crystal	space group	method	remark	result
AgMgF₄	P2₁/c, monoclinic	r²SCAN	-	unit cell volume (Z = 2) 150.1 Å³
SnPb2Ge3	I-4m2	PET-MAD-S 1.6 (machine-learned potential)	-	conventional cell volume 374.2 Å³; number of atoms in the cell 12
double perovskite Ba₂YBiO₆	-	r²SCAN	-	cell volume V 636.8 Å³; number of formula units Z 4
Hf2SiGe	Pmc21	PET-OMat-S (machine-learned potential)	-	unit cell volume (8 atoms) 142.5 Å³
CdCrF6	R-3	HSE06	-	unit cell volume (hexagonal axes) 351.9 Å³; number of formula units Z 3; volume per atom 14.66 Å³
AgBi₃O₆	P2/m, monoclinic	PBEsol	-	volume of the conventional unit cell (10 atoms) 150.5 Å³
nickel beryllide	Pm-3m, cubic	PBE	-	volume of the conventional unit cell (Z = 1) 17.80 Å³
Rb₂AcBiS₄	P2/m, monoclinic	MACE-MPA-0 (machine-learned potential)	-	unit cell volume 251.3 Å³; number of atoms in the cell 8; volume per atom 31.41 Å³
ZnSbAsO₄	Pbam, orthorhombic	r2SCAN+rVV10	-	unit-cell volume (28 atoms) 396.8 Å³
MgMn₄O₈	Imm2, orthorhombic	HSE06	-	volume of the conventional unit cell (26 atoms) 283.4 Å³; volume per atom 10.90 Å³
Fr₂K₂OCl₂	I4/mmm, tetragonal	optPBE-vdW	-	conventional cell volume 486.3 Å³; number of formula units Z 2; volume per atom 34.73 Å³
MgHfIrAl	F-43m	HSE06	-	unit cell volume (16 atoms) 258.3 Å³
3R-gallium selenide	-	LDA	-	unit cell volume (hexagonal axes, Z = 6) 280.4 Å³
MgGe₂	R-3m, rhombohedral	PBEsol	-	conventional cell volume (hexagonal axes) 186.5 Å³; number of atoms in the cell 9
K₃TeO₃F₃	R3, rhombohedral	PBEsol	doubtful: two programs disagree under PBEsol	unit-cell volume (hexagonal axes, 30 atoms) 516.6 Å³
CaGeBi	Cmcm	rev-vdW-DF2	-	volume of the conventional unit cell (Z = 4) 326.2 Å³; volume per atom 27.18 Å³